SSeZr (P2/m) was studied in vdW-DF3-opt1, where its volume of the unit cell (6 atoms) equals 140.8 Å³ and its volume per atom equals 23.46 Å³.